Simulation summary

Within rev-vdW-DF2, ZrSnS4 in P-3m1 (1 + 1 superlattice) is found to have a theoretical VBM–CBM gap of 0.79 eV.